Computed values

Crystal & Method & Remark & Vibrational entropy S_vib at 300 K [k_B per atom] & ZPE [meV atom⁻¹] \\
\hline
amorphous Al58Sr22Hf20 oxide & r2SCAN+rVV10 & a learned potential made the glass & 2.16 & 77.5 \\
amorphous Hf0.8Ta0.15Zr0.05Ox & r2SCAN+rVV10 & a learned potential made the glass & 2.43 & 68.6 \\
amorphous Co0.7Hf0.18Fe0.12 & r²SCAN & a learned potential made the glass & 3.93 & 32.7 \\
amorphous Y0.41Si0.22Lu0.21Hf0.16O1.69 & r2SCAN+rVV10 & a learned potential made the glass & 2.41 & 71.0 \\
amorphous Co0.71Ta0.2Hf0.09 & r²SCAN & a learned potential made the glass & 4.03 & 31.8 \\
amorphous La0.53Ti0.35Y0.12O1.68 & r2SCAN+rVV10 & a learned potential made the glass & 2.69 & 60.5 \\
amorphous silicon zirconium oxynitride (Si0.83Zr0.17O1.556N0.296) & r2SCAN+rVV10 & a learned potential made the glass & 1.70 & 99.7 \\
amorphous Fe0.56Co0.25B0.14Zr0.05 & r²SCAN & a learned potential made the glass & 3.21 & 44.4 \\
amorphous Fe82B10Co8 & r²SCAN & a learned potential made the glass & 3.27 & 42.6 \\
amorphous Si0.85B0.15Ox & r2SCAN+rVV10 & a learned potential made the glass & 1.67 & 108 \\
amorphous Ge0.47S0.3Te0.23 & r2SCAN+rVV10 & a learned potential made the glass & 4.59 & 29.9 \\
amorphous Si0.51Ca0.22B0.14Al0.13O1.65 & r2SCAN+rVV10 & a learned potential made the glass & 1.85 & 98.2 \\
amorphous S0.55Ge0.45 & r2SCAN+rVV10 & a learned potential made the glass & 3.92 & 37.5 \\
amorphous indium tin zinc oxide (Sn/(In+Sn+Zn) = 0.34, Zn/(In+Sn+Zn) = 0.29) & r2SCAN+rVV10 & a learned potential made the glass & 2.61 & 62.7 \\
amorphous gallium indium tin oxide (In/(Ga+In+Sn) = 0.28, Sn/(Ga+In+Sn) = 0.24) & r2SCAN+rVV10 & a learned potential made the glass & 2.41 & 67.8 \\
amorphous silicon oxynitride (SiO1.556N0.296) & r2SCAN+rVV10 & a learned potential made the glass; the cells have voids & 1.55 & 106 \\
amorphous Zn0.4Sn0.31Al0.19Ga0.1O1.45 & r2SCAN+rVV10 & a learned potential made the glass & 2.36 & 69.6 \\
amorphous Se0.63Ge0.25Te0.12 & r2SCAN+rVV10 & a learned potential made the glass & 5.00 & 26.9 \\
amorphous Ti60Ta21Nb19 oxide & r2SCAN+rVV10 & a learned potential made the glass & 2.21 & 73.2 \\
amorphous Hf-Zr-O (cation ratio Hf:Zr = 87:13) & r2SCAN+rVV10 & a learned potential made the glass & 2.42 & 67.6 \\
amorphous Al0.79Zr0.21Ox & r2SCAN+rVV10 & a learned potential made the glass & 1.73 & 85.6 \\
amorphous Si40Al36La24 oxide & r2SCAN+rVV10 & a learned potential made the glass & 2.01 & 88.0 \\
amorphous Hf0.58La0.21Ti0.21O1.9 & r2SCAN+rVV10 & a learned potential made the glass & 2.51 & 65.8 \\
amorphous Sn0.5In0.3Ge0.2O1.85 & r2SCAN+rVV10 & a learned potential made the glass & 2.41 & 68.9 \\